Computed values

[DFT (PBE)] TaNbP₂ (space group #187): unit-cell volume = 63.88 Å³, number of formula units Z = 1
[r2SCAN meta-GGA] AuAlSi₂ (space group #12): unit cell volume = 3022 Å³, number of atoms in the cell = 160, volume per atom = 18.89 Å³
[r2SCAN meta-GGA] Cu₇Ag (space group #12): unit cell volume = 195.7 Å³, number of formula units Z = 2, volume per atom = 12.23 Å³
[r2SCAN+D4] MgCdSeS (space group #9): cell volume V = 406.3 Å³, number of formula units Z = 4
[r2SCAN+rVV10] Ag₂CdSiTe₄ (space group #121): unit-cell volume (Z = 2) = 495.7 Å³
[r2SCAN meta-GGA] D0c Pt₃Al: unit cell volume = 236.3 Å³, number of atoms in the cell = 16
[SevenNet-0 (machine-learned potential)] Ba₂MgH₆ (space group #164): unit-cell volume = 129.9 Å³, number of formula units Z = 1
[DFT (PBEsol)] Mg₂Hg₄SeS₅ (space group #8): unit cell volume = 597.9 Å³, number of atoms in the cell = 24, volume per atom = 24.91 Å³
[DFT-LDA] Cd₂SiS₄ (space group #121): unit cell volume (Z = 2) = 323.0 Å³
[r2SCAN+rVV10] MnSnS₃ (space group #62): volume of the unit cell = 402.4 Å³, number of atoms in the cell = 20
[PET-OMat-S (machine-learned potential)] RuCo2Pt4Ni (space group P2/m): unit cell volume (Z = 1) = 110.1 Å³
[LAK] SrLa₂PbO₆ (space group #148): unit cell volume (hexagonal axes, 30 atoms) = 513.8 Å³
[DFT (PBEsol)] NbSiAs (space group #129): cell volume = 95.09 Å³, number of atoms in the cell = 6
[r2SCAN meta-GGA] CaTeO₃ (space group #76): unit-cell volume = 315.4 Å³, number of formula units Z = 4
[rVV10] NiTe (space group #166): volume of the unit cell (hexagonal axes) = 251.3 Å³, number of atoms in the cell = 12
[DFT (PBE)] NaAlNb2O6 (space group P4/mmm): cell volume = 127.5 Å³, number of atoms in the cell = 10
[r2SCAN meta-GGA] LaRhZn2 (space group Cmcm): unit cell volume = 313.8 Å³, number of formula units Z = 4
[r2SCAN meta-GGA] RhBe (space group P213): volume of the unit cell = 88.08 Å³, number of formula units Z = 4
[HSE06 hybrid DFT] YScInN₃ (space group #59): unit cell volume (Z = 2) = 153.4 Å³
[DFT-LDA] ordered CdSe₀.₅Te₀.₅ (space group #166): cell volume (hexagonal axes, 12 atoms) = 290.7 Å³
[HSE06 hybrid DFT] MgCu2SnSe3Te (space group Cm): unit-cell volume (16 atoms) = 411.2 Å³
[r2SCAN meta-GGA] elpasolite-type Cs₂AgInF₆: unit cell volume = 742.4 Å³, number of formula units Z = 4
[DFT (PBE)] CsCl-type LiPb: unit cell volume = 45.29 Å³, number of atoms in the cell = 2
[DFT (PBE)] Sn₄Ge₃C (space group #6): unit cell volume (8 atoms) = 210.7 Å³, volume per atom = 26.34 Å³
[rigid-ion Morse (force field)] pseudobrookite MgTi₂O₅: unit cell volume = 372.9 Å³, number of formula units Z = 4
[r2SCAN meta-GGA] A15 W₃Si: cell volume (Z = 2) = 118.6 Å³
[PET-OMat-S (machine-learned potential)] Pb₂TeS (space group #166): volume of the conventional unit cell (hexagonal axes) = 372.1 Å³, number of formula units Z = 3
[DFT (PBEsol)] Sc₃Rh (space group #62): unit cell volume (Z = 4) = 330.0 Å³
[r2SCAN meta-GGA] GaAl₂N₃ (space group #119): unit cell volume = 128.9 Å³, number of atoms in the cell = 12
[r2SCAN meta-GGA] Cu₂CdHfSe₄ (space group #121): volume of the unit cell (Z = 2) = 389.4 Å³
[DFT (PBEsol)] WNbMo₂ (space group #10): volume of the unit cell = 63.57 Å³, number of formula units Z = 1
[rev-vdW-DF2] MnP2GeSe6 (space group C2): unit-cell volume = 487.6 Å³, number of atoms in the cell = 20, volume per atom = 24.38 Å³